DFT results

compound & space group & functional & result \\
\hline
Cs9GaO4 & I4/mcm & r2SCAN+rVV10 & quadrupole coupling size (O) 3.22 MHz; highest NQR line (O) 0.962 MHz \\
LaPd & Pnma & DFT (r2SCAN) & quadrupole coupling size (Pd) 97.9 MHz; highest NQR line (Pd) 28.0 MHz \\
tetragonal LuMn2Si2 & I4/mmm & DFT (r2SCAN) & quadrupole coupling size (Mn) 10.4 MHz; highest NQR line (Mn) 3.12 MHz; field gradient Vzz (Si) 1.26 ×10²¹ V/m²; field gradient's asymmetry (Si) 0.00 \\
K4NaNi3F12 & Im-3m & r2SCAN+U & quadrupole coupling size (Na) 0.721 MHz; highest NQR line (Na) 0.361 MHz; field gradient Vzz (Ni) -5.71 ×10²¹ V/m²; field gradient's asymmetry (Ni) 0.00; quadrupole coupling size (Ni) 22.4 MHz; highest NQR line (Ni) 11.2 MHz \\
tetragonal Ca2Pd4CuSb3 & P-4m2 & DFT (r2SCAN) & quadrupole coupling size (Cu) 12.4 MHz; highest NQR line (Cu) 6.19 MHz \\
tetragonal CaMgAgGa2 & I-4m2 & DFT (r2SCAN) & quadrupole coupling size (Ga) 18.1 MHz; highest NQR line (Ga) 9.46 MHz \\
tetragonal ScIrGaAl4 & P4/mmm & DFT (r2SCAN) & quadrupole coupling size (Ga) 9.63 MHz; highest NQR line (Ga) 4.81 MHz; field gradient Vzz (Al) 4.65 ×10²¹ V/m²; field gradient's asymmetry (Al) 0.71; quadrupole coupling size (Al) 16.5 MHz; highest NQR line (Al) 4.58 MHz \\
monoclinic SrMg2Sn4 & C2/c & DFT (r2SCAN) & quadrupole coupling size (Mg) 2.60 MHz; highest NQR line (Mg) 0.722 MHz \\